formula & space group & system & method & E$_{ads}$ of CO (HSE06) [eV] \\
\hline
Zn$_3$CoSe$_4$ (zinc cobalt selenide) & I$\bar{4}$2m & (102) surface, slab: large & the study of adsorption in HSE06 (starting from r2SCAN's structures) & -0.70 \\